DFT results

Q: What does r²SCAN give for Fe2Pd3Ag (P4/mmm, no. 123)?
A: The net magnetic moment is 7.3 μB/formula unit.

Q: What does r2SCAN+U+rVV10 give for FeTeCl7 (P1, no. 1)?
A: The net magnetic moment is 0.00 μB/formula unit.

Task: estimate the r²SCAN result for Gd3ScO6 (R-3, no. 148).
Answer: net magnetic moment 0.00 μB/formula unit

Q: What does r2SCAN+U give for K2MnMo2O8 (P1) (remark: the magnetic order is undecided)?
A: The net magnetic moment is 0.00 μB/formula unit.

Q: What does r2SCAN+rVV10 give for BeF2 (Cmc21)?
A: The net magnetic moment is 0.00 μB/formula unit.

Task: estimate the r²SCAN result for VNi5Ga4 (P4/mmm, no. 123).
Answer: net magnetic moment 2.14 μB/formula unit

Q: What does r2SCAN+rVV10 give for LaSc2NbS6 (P21/m, no. 11)?
A: The net magnetic moment is 0.00 μB/formula unit.

Task: estimate the r²SCAN result for Gd2MoO6 (I-42m) (remark: other calculations of this phase find no net moment).
Answer: net magnetic moment 14.00 μB/formula unit

Q: What does r2SCAN+D4 give for BiCdO2Br (I4mm)?
A: The net magnetic moment is 0.00 μB/formula unit.

Task: estimate the r²SCAN result for PdHfO4 (P2/c).
Answer: net magnetic moment 0.00 μB/formula unit

Task: estimate the GGA-PBEsol result for FePt3Ni3 (R3m) (remark: another spin order may be lower).
Answer: net magnetic moment 5.45 μB/formula unit

Task: estimate the r2SCANh result for Ca3AsCl3 (Pm-3m, no. 221).
Answer: net magnetic moment 0.00 μB/formula unit